| Formula | Symmetry | System | Theory | Seebeck coefficient with 10¹⁹ electrons per cm³ at 300 K by AMSET [μV/K] | Peak power factor with electrons at 300 K by AMSET [μW/(cm K²)] | Peak power factor with electrons at 300 K by AMSET along the best axis [μW/(cm K²)] | Ratio of the best axis's peak power factor with electrons at 300 K by AMSET to the worst axis's at that doping | Peak figure of merit with electrons at 300 K for an assumed lattice |
|---|---|---|---|---|---|---|---|---|
| GaSnSbO6 | P42nm | temperature: 300, bands: hse06, carriers: electrons, doping: 19 | AMSET (r2SCAN's bands fitted to HSE06's, with spin-orbit coupling) | -113 | 3.6 | 4.2 | 1.2 | 0.10 |
| Ba2SiSb2As2 | Fdd2 | temperature: 300, bands: hse06, carriers: electrons, doping: 19 | AMSET without the carriers' screening of phonons (r2SCAN's bands fitted to HSE06's, with spin-orbit coupling) | -280 | 6.2 | 10.9 | 1.7 | 0.15 |